Simulation summary

Formula & Symmetry & Theory & Result \\
\hline
MgGaAlO4 & Imma & MACE-MPA-0 (machine-learned potential) & wavenumber of the lowest-lying optical phonon at the Brillouin zone centre (negative if imaginary) 143.5 cm⁻¹ \\
Ti2AuZn & I4/mmm & PBEsol & wavenumber of the lowest-lying optical phonon at the Brillouin zone centre (negative if imaginary) 131.3 cm⁻¹; ab-plane electron-phonon resistivity at room temperature 20.21 micro-ohm cm; phonon contribution to the c-axis resistivity at room temperature 33.00 micro-ohm cm; e-ph coupling constant 0.590; electron mean free path at room temperature 3.474 nm \\